At the r2SCAN level, a (100)-oriented surface of SrLi2SiTe4 in #121 shows a specific surface energy of 0.30 J/m2.